DFT results

| crystal | space group | method | bare intraband plasma frequency ħω_p [eV] | minimum unscreened plasma energy over polarizations [eV] | energy of the lowest plasmon mode [eV] | plasmonic quality factor −ε1/ε2 at 633 nm | solar absorptance αs (opaque) [%] | T_vis of a 10 nm film [%] |
|---|---|---|---|---|---|---|---|---|
| intermetallic Au₄Ga₃Sn₃ | P3m1, No. 156 | DFT (r2SCAN) | 5.76 | 4.93 | 13.26 | 0.77 | 24 | 14 |